Calculated properties

According to r2SCAN+U, cubic F6GeMnTl2 in Fm-3m, cubic has an electron DOS mass m_de of 3.0 m_0, a N_c at 300 K of 1.3e+20 per cm³, a spacing of the two lowest conduction bands in the spin channel of the CBM of 0.17 eV, a hole effective mass of 1.9 m_0, a valence band DOS mass of 3.6 m_0 and an effective density of states for holes at T = 300 K of 1.7e+20 per cm³.